According to r2SCAN, YFeIn4 (space group Cmcm) has a largest spin moment within a sphere of 2.52 μB.
When LiCrS2 (P-3m1) is measured, the ordered moment is 2.26 μB (for Cr, powder neutron diffraction). According to r2SCAN, LiCrS₂ (space group P3̄m1, trigonal) has a largest spin moment within a sphere of 2.72 μB.